DFT results

crystal	space group	functional	result
YFeF5	C2/c	r2SCAN+U	percent change of axes for 1 percent of volume (a) 0.31; percent change of axes for 1 percent of volume (b) 0.40; percent change of axes for 1 percent of volume (c) 0.34
Mg7SiN6	Ibam, orthorhombic	r²SCAN	percent change of axes for 1 percent of volume (a) 0.25; percent change of axes for 1 percent of volume (b) 0.24; percent change of axes for 1 percent of volume (c) 0.51
EuNi2As2	I4/mmm	r²SCAN	percent change of axes for 1 percent of volume (a) 0.25; percent change of axes for 1 percent of volume (c) 0.50